{"compound": "intermetallic Pd6Ga", "space_group": "R-3", "method": "GFN1-xTB (tight binding)", "unit-cell volume (hexagonal axes) [Å³]": 321.9, "number of atoms in the cell": 21}
{"compound": "intermetallic Ti6ZnSn", "space_group": "Pm-3", "method": "SCAN", "unit-cell volume [Å³]": 134.1, "number of formula units Z": 1}
{"compound": "tantalum tungsten carbide (Ta3W3C5)", "space_group": "Cm", "method": "optB88-vdW", "unit-cell volume [Å³]": 254.2, "number of formula units Z": 2, "volume per atom [Å³]": 11.55}
{"compound": "cadmium magnesium telluride (CdMgTe2)", "space_group": "P3m1", "method": "DFT (r2SCAN)", "unit-cell volume [Å³]": 138.2, "number of formula units Z": 1}